According to MACE-MPA-0 (machine-learned potential), monoclinic Ni5Ge (C2/m, #12) has a shear modulus (Hill average) of 68.08 GPa, a Young's modulus (Hill average) of 182.7 GPa, a Poisson's ratio (Hill average) of 0.342, a longitudinal speed of sound in a polycrystal of 5.603 km/s, a transverse speed of sound in a polycrystal of 2.745 km/s and an elastic Debye temperature of 410.1 K. At the MACE-MPA-0 (machine-learned potential) level, cubic SnAu7 (Fm-3m, #225) shows a shear modulus (Hill average) of 10.13 GPa, a Young's modulus (Hill average) of 29.54 GPa, an elastic constant C11 of 126.7 GPa, an elastic constant C12 of 112.9 GPa, an elastic constant C44 of 13.11 GPa and a Poisson's ratio (Hill average) of 0.458. According to PET-OMAD-S (machine-learned potential), Ta2V (I4/mmm) has a shear modulus (Hill average) of 31.48 GPa, a Young's modulus (Hill average) of 89.05 GPa, an elastic constant C11 of 235.3 GPa, an elastic constant C12 of 149.2 GPa, an elastic constant C13 of 135.8 GPa and an elastic constant C33 of 249.3 GPa. At the PBEsol level, tetragonal Al2Ga2In3As7 (I-4m2, #119) shows a shear modulus (Hill average) of 33.58 GPa, a Young's modulus (Hill average) of 85.66 GPa, an elastic constant C11 of 115.5 GPa, an elastic constant C12 of 26.76 GPa and an elastic constant C13 of 48.53 GPa. According to PBEsol, tetragonal InScY2N4 (P4/mmm, #123) has a shear modulus (Hill average) of 120.8 GPa, a Young's modulus (Hill average) of 295.1 GPa, an elastic constant C11 of 329.4 GPa, an elastic constant C12 of 99.98 GPa, an elastic constant C13 of 97.01 GPa and an elastic constant C33 of 341.4 GPa. According to PBEsol, monoclinic GaZn2AgTe4 (Pm, #6) has a shear modulus (Hill average) of 17.56 GPa, a Young's modulus (Hill average) of 46.89 GPa, a highest zone-centre vibration of the computed cell of 214.3 cm⁻¹, a Poisson's ratio (Hill average) of 0.335, a longitudinal speed of sound in a polycrystal of 3.480 km/s and a transverse speed of sound in a polycrystal of 1.734 km/s. According to r²SCAN, cubic Bi2CaO4 (Fd-3m, #227) has a shear modulus (Hill average) of 32.11 GPa, a Young's modulus (Hill average) of 87.50 GPa, an elastic constant C11 of 139.2 GPa, an elastic constant C12 of 89.74 GPa and an elastic constant C44 of 38.26 GPa. At the PET-OMat-S+D3(BJ) (machine-learned potential) level, tetragonal AuCuCs2I6 (I4/mmm, #139) shows a shear modulus (Hill average) of 6.03 GPa, a Young's modulus (Hill average) of 15.64 GPa, an elastic constant C11 of 23.11 GPa, an elastic constant C12 of 13.32 GPa, an elastic constant C13 of 4.16 GPa and an elastic constant C33 of 26.98 GPa. At the MACE-MPA-0 (machine-learned potential) level, tetragonal Na2KPO4 (I-42m, #121) shows a shear modulus (Hill average) of 22.68 GPa, a Young's modulus (Hill average) of 58.15 GPa, an elastic constant C11 of 103.5 GPa, an elastic constant C12 of 17.60 GPa, an elastic constant C13 of 35.66 GPa and an elastic constant C33 of 42.97 GPa. At the PBEsol level, monoclinic Au2Mg2Cs2Se3S (Cm, #8) shows a shear modulus (Hill average) of 9.74 GPa, a Young's modulus (Hill average) of 25.49 GPa, a highest zone-centre vibration of the computed cell of 348.0 cm⁻¹, an energy of mixing from CsMgAuS2 and CsMgAuSe2 in the Cmme structure of 1.373 meV/atom, a Poisson's ratio (Hill average) of 0.308 and a longitudinal speed of sound in a polycrystal of 2.472 km/s. According to SevenNet-l3i5 (machine-learned potential), LaAu2GeSi (I4mm) has a shear modulus (Hill average) of 22.58 GPa, a Young's modulus (Hill average) of 62.71 GPa, an elastic constant C11 of 129.1 GPa, an elastic constant C12 of 62.10 GPa, an elastic constant C13 of 85.32 GPa and an elastic constant C33 of 123.3 GPa. According to PET-OMat-S (machine-learned potential), triclinic ZnCu2SiS3Te (P1, #1) has a shear modulus (Hill average) of 31.14 GPa, a Young's modulus (Hill average) of 80.82 GPa, a highest zone-centre vibration of the computed cell of 475.2 cm⁻¹, an energy relative to the Cm order with 50% unlike pairs of 8.267 meV/atom, a Poisson's ratio (Hill average) of 0.297 and a longitudinal speed of sound in a polycrystal of 4.878 km/s. At the r2SCAN+rVV10 level, trigonal Zr2TiS2Se4 (P3m1, #156) (at 0.5 GPa) shows a shear modulus (Hill average) of 26.84 GPa, a Young's modulus (Hill average) of 65.85 GPa, an elastic constant C11 of 128.4 GPa, an elastic constant C12 of 28.77 GPa and an elastic constant C13 of 12.35 GPa. According to PET-MAD-S 1.6 (machine-learned potential), cubic IrZrLiSi (F-43m, #216) has a shear modulus (Hill average) of 62.98 GPa, a Young's modulus (Hill average) of 165.6 GPa, an elastic constant C11 of 204.8 GPa, an elastic constant C12 of 121.6 GPa, an elastic constant C44 of 83.18 GPa and a Poisson's ratio (Hill average) of 0.315. According to EAM (force field), Ti6W3Co2Ni (Cmmm) has a shear modulus (Hill average) of 63.73 GPa, a Young's modulus (Hill average) of 169.4 GPa, a highest zone-centre vibration of the computed cell of 284.6 cm⁻¹, an energy of mixing from Ti2WCo and Ti2WNi in the P4/mmm structure of 0.012 meV/atom, a Poisson's ratio (Hill average) of 0.329 and a longitudinal speed of sound in a polycrystal of 5.277 km/s. At the Stillinger-Weber (force field) level, Cd6S4SeTe (P3m1) shows a shear modulus (Hill average) of 33.96 GPa, a Young's modulus (Hill average) of 84.95 GPa, an elastic constant C11 of 103.4 GPa, an elastic constant C12 of 35.16 GPa, an elastic constant C13 of 31.20 GPa and an elastic constant C33 of 108.8 GPa. According to PBEsol, monoclinic Zn3PbSe2STe (Cm, #8) has a shear modulus (Hill average) of 17.80 GPa, a Young's modulus (Hill average) of 47.27 GPa, a Poisson's ratio (Hill average) of 0.328, a longitudinal speed of sound in a polycrystal of 3.409 km/s and a transverse speed of sound in a polycrystal of 1.727 km/s. At the EAM (force field) level, NiCu2Al (P4/mmm) shows a shear modulus (Hill average) of 20.41 GPa, a Young's modulus (Hill average) of 56.19 GPa, an elastic constant C11 of 87.34 GPa, an elastic constant C12 of 68.94 GPa, an elastic constant C13 of 71.44 GPa and an elastic constant C33 of 85.18 GPa. According to PBEsol, orthorhombic PdCuSr2Cl8 (Fmmm, #69) (remark: not the ground state) has a shear modulus (Hill average) of 12.64 GPa, a Young's modulus (Hill average) of 34.25 GPa, a highest zone-centre vibration of the computed cell of 322.1 cm⁻¹, an energy of mixing from SrCuCl4 and SrPdCl4 in the I4/mcm structure of -0.101 meV/atom, a Poisson's ratio (Hill average) of 0.354 and a longitudinal speed of sound in a polycrystal of 3.963 km/s. According to MACE-MPA-0 (machine-learned potential), Rh6GaSn (Cmmm) has a shear modulus (Hill average) of 78.54 GPa, a Young's modulus (Hill average) of 211.7 GPa, a highest zone-centre vibration of the computed cell of 228.8 cm⁻¹, an energy of mixing from Rh3Sn and Rh3Ga in the I4/mmm structure of 13.54 meV/atom, a Poisson's ratio (Hill average) of 0.348 and a longitudinal speed of sound in a polycrystal of 5.444 km/s. At the MACE-MPA-0 (machine-learned potential) level, cubic AlIrZrSr (F-43m, #216) shows a shear modulus (Hill average) of 21.07 GPa, a Young's modulus (Hill average) of 59.89 GPa, an elastic constant C11 of 175.8 GPa, an elastic constant C12 of 101.7 GPa, an elastic constant C44 of 14.18 GPa and a Poisson's ratio (Hill average) of 0.421. At the MACE-MPA-0 (machine-learned potential) level, monoclinic MoV2SrO8 (C2/m, #12) shows a shear modulus (Hill average) of 27.75 GPa, a Young's modulus (Hill average) of 73.70 GPa, an elastic constant C11 of 141.1 GPa, an elastic constant C12 of 76.86 GPa, an elastic constant C13 of 46.47 GPa and an elastic constant C33 of 73.69 GPa. At the PBEsol level, orthorhombic Al4GaN5 (Imm2, #44) (on the lattice of InAl4N5) shows a shear modulus (Hill average) of 112.5 GPa, a Young's modulus (Hill average) of 271.4 GPa, a Poisson's ratio (Hill average) of 0.206, a longitudinal speed of sound in a polycrystal of 9.152 km/s and a transverse speed of sound in a polycrystal of 5.568 km/s. At the MACE-MPA-0 (machine-learned potential) level, rhombohedral AlInZn3Se6 (R3, #146) shows a shear modulus (Hill average) of 21.46 GPa, a Young's modulus (Hill average) of 55.08 GPa, an elastic constant C11 of 71.14 GPa, an elastic constant C12 of 32.19 GPa, an elastic constant C13 of 22.04 GPa and an elastic constant C33 of 86.32 GPa.